Zr<sub>2</sub>Ag/diamond (111) contact by r2SCAN → energy per unit interface area 1.92 J/m2
W/H-terminated diamond (111) contact by r2SCAN → energy per unit interface area 2.59 J/m2
YRh<sub>5</sub>/AlGaN<sub>2</sub> (10-10) contact by r2SCAN → energy per unit interface area 0.44 J/m2
GdSi/Ge (110) contact by r2SCAN → energy per unit interface area -0.342 J/m2
Ti<sub>3</sub>SiC<sub>2</sub>/BeTe (001) contact by r2SCAN → energy per unit interface area -0.417 J/m2
Mo5Si3 on O-terminated diamond(001) by r2SCAN → energy per unit interface area -1.60 J/m2
YCu2 on 4H-SiC(000-1) by r2SCAN → energy per unit interface area 1.11 J/m2
Pd<sub>2</sub>Si/CdTe (110) contact by r2SCAN → energy per unit interface area 0.811 J/m2